Calculated properties

At the DFT-PBE level, Ge₂PbS₅Si (Cm) shows a conventional cell volume (18 atoms) of 413.7 Å³ and a volume per atom of 22.98 Å³.
According to DFT (r2SCAN), In₃Ni₂ (P3̄m1) has a conventional cell volume of 87.95 Å³ and a number of atoms in the cell of 5.